DFT results

* GaAlP$_{2}$ (I-42d), carriers: holes: full matrix elements in PBEsol, on HSE06's bands hole mobility from full matrix elements 170 cm²/(V s)
* AlTe (P6$_{3}$/mmc): full matrix elements in PBEsol, on HSE06's bands hole mobility from full matrix elements 190 cm²/(V s)